| Formula | Symmetry | Theory | Remark | Result |
|---|---|---|---|---|
| Al3P2As | Imm2 | PET-OMat-S (machine-learned potential) | - | unit cell volume (Z = 2) 260.5 Å³ |
| germanium antimonide (GeSb) | Fm-3m | PBE | - | unit cell volume (Z = 4) 197.9 Å³; volume per atom 24.73 Å³ |
| lanthanum cobalt germanide LaCoGe3 | I4mm | B3LYP | - | unit cell volume (Z = 2) 193.5 Å³; volume per atom 19.35 Å³ |
| CsCdInTe3 | C2/c | LDA | it relaxed far from the starting structure | unit cell volume (96 atoms) 3624 Å³; volume per atom 37.75 Å³ |
| magnesium mercury zinc telluride Mg2HgZnTe4 | R3m | vdW-DF-cx | - | unit cell volume (hexagonal axes) 781.8 Å³; number of formula units Z 3 |
| Rb2Y2S3O | Pm | MACE-MPA-0 (machine-learned potential) | - | unit cell volume (8 atoms) 205.3 Å³ |
| tantalum ruthenium nitride TaRuN | P4/nmm | PET-OMAD-S (machine-learned potential) | - | unit cell volume 70.53 Å³; number of formula units Z 2 |
| silver indium selenide (AgInSe2) | I4/mcm | r2SCAN | - | unit cell volume (16 atoms) 381.4 Å³ |
| AgAl5 | C2/m | EAM (force field) | - | unit cell volume (Z = 2) 199.8 Å³ |
| TiPtS3Se | Cm | r2SCAN+D3(BJ)-ATM | - | unit cell volume 239.5 Å³; number of atoms in the cell 12 |
| RaTaN2 | P4/nmm | r2SCAN+rVV10 | - | unit cell volume 141.7 Å³; number of formula units Z 2 |
| Ta5Co3 intermetallic | I4/mcm | PBE | - | unit cell volume 490.9 Å³; number of formula units Z 4; volume per atom 15.34 Å³ |
| AcSCl | F-43m | r2SCAN | - | unit cell volume 351.8 Å³; number of atoms in the cell 12 |
| Zr2MoAg intermetallic | P4/mmm | r2SCAN | - | unit cell volume (4 atoms) 77.83 Å³ |
| platinum vanadium sulfide PtV2S6 | C2/m | rVV10 | - | unit cell volume (18 atoms) 327.0 Å³ |
| AuMn2Zn intermetallic | I-4m2 | MACE-MPA-0 (machine-learned potential) | not the ground state | unit cell volume (8 atoms) 119.4 Å³ |